Computed values

* triclinic C13HF9N2 (P-1): r²SCAN+rVV10 atomic volume 11.1 Å3/atom
* orthorhombic ZnGa2O4 (Imma), V_Zn, under the most favorable growth conditions for the defect: r²SCAN with HSE06 band edges (remark: further charges may be stable) energy of formation for net charge +2 with the electron chemical potential at the VBM 4.49 eV, energy of formation for net charge +1 with the electron chemical potential at the VBM 5.32 eV, energy of formation for net charge 0 with the electron chemical potential at the VBM 4.36 eV, energy of formation for net charge -1 with the electron chemical potential at the VBM 5.06 eV, energy of formation for net charge -2 with the electron chemical potential at the VBM 6.25 eV
* tetragonal Cu2MgSiS4 (I-42m), V_Mg, under the most favorable growth conditions for the defect: r²SCAN with HSE06 band edges energy of formation for net charge +2 with the electron chemical potential at the VBM 3.38 eV, energy of formation for net charge 0 with the electron chemical potential at the VBM 2.75 eV, energy of formation for net charge -1 with the electron chemical potential at the VBM 2.84 eV, energy of formation for net charge -2 with the electron chemical potential at the VBM 3.44 eV
* Rb4MgCdSn2 (C2/m), 119Sn Mössbauer spectrum: DFT-r2SCAN isomer shift at Sn nuclei (CaSnO3 or SnO2 standard) 2.07 mm/s, Sn Mössbauer ΔEQ -0.43 mm/s, principal EFG component Vzz at the Sn site 5.16 ×10²¹ V/m², EFG asymmetry parameter η at the Sn site 0.12